Computed values

| Compound | Space group | Theory | Result |
|---|---|---|---|
| tetragonal HfPdCu | #107 | r²SCAN | elastic constant (C11) 206 GPa; elastic constant (C12) 153 GPa; elastic constant (C13) 117 GPa; elastic constant (C33) 301 GPa; elastic constant (C44) 65.5 GPa; elastic constant (C66) 114 GPa |
| monoclinic BPN3H9 | #14 | r²SCAN+rVV10 | elastic constant (C46) -0.3 GPa |
| monoclinic Sc3Ga4Al2 | #12 | r²SCAN | elastic constant (C46) 7.7 GPa |
| monoclinic Cr2TiO8 | #15 | r²SCAN+rVV10 | elastic constant (C44) 9.7 GPa; elastic constant (C55) 29.6 GPa; elastic constant (C66) 8.6 GPa; elastic constant (C15) -21.7 GPa; elastic constant (C25) 0.6 GPa; elastic constant (C35) -17.5 GPa |